Calculated properties

[DFT-r2SCAN] double perovskite strontium aluminum niobate, uniaxially strained by +1.2% along [111]: strain energy per atom = 1.631 meV per atom, tension-positive uniaxial stress = 3.674 GPa